Computed values

body-centered cubic columbium
functional: PBEsol
cell volume V: 34.92 Å³
number of atoms in the cell: 2
volume per atom: 17.46 Å³

VSn2Se6 [C2/m]
functional: r2SCAN+D3(BJ)
cell volume V: 435.4 Å³
number of formula units Z: 2

WCoAl [No. 151]
functional: PBEsol
cell volume V: 119.3 Å³
number of formula units Z: 3
volume per atom: 13.25 Å³

GaAlBNAs2 [No. 8]
functional: r²SCAN
cell volume V: 380.0 Å³
number of formula units Z: 4

GaBNP [No. 156]
functional: PET-OMat-S (machine-learned potential)
cell volume V (Z = 1): 48.19 Å³

Ti12CO3N2 [No. 35]
functional: r²SCAN
cell volume V (36 atoms): 445.0 Å³

NdNiAl4 [No. 63]
functional: r²SCAN
cell volume V: 426.0 Å³
number of formula units Z: 4

Tl2Au2SnS4 [No. 72]
functional: r2SCAN+rVV10
cell volume V: 905.4 Å³
number of atoms in the cell: 36

TiV2Mn [No. 71]
functional: vdW-DF
cell volume V (Z = 2): 110.8 Å³

TaMoCo6 [No. 123]
functional: r²SCAN
cell volume V (8 atoms): 91.47 Å³

HfNbSi2 [No. 166]
functional: PET-OMat-S (machine-learned potential)
cell volume V (hexagonal axes): 217.1 Å³
number of atoms in the cell: 12

LaIrIn5 [No. 123]
functional: PET-MAD-S 1.6 (machine-learned potential)
cell volume V (Z = 1): 168.1 Å³